Computed values

cubic KLaO2 (potassium lanthanum oxide) (Fd-3m) / PBEsol, quasi-harmonic to first order, at constant pressure, with the electrons' part, if any / heat capacity at constant pressure at 300 K by PBEsol 92.0 J/(mol K)
delafossite copper scandium oxide (CuScO2) (R-3m) / DFT (PBEsol) / lowest optical phonon at the zone centre (negative if imaginary) 134.7 cm⁻¹ / mean linear thermal expansion coefficient at 300 K 3.011 10⁻⁶/K / thermal expansion coefficient across the c axis at 300 K 5.890 10⁻⁶/K / thermal expansion coefficient along the c axis at 300 K -2.748 10⁻⁶/K / mean Grüneisen parameter at 300 K 0.489 / heat capacity at constant pressure at 300 K 78.80 J/(mol K)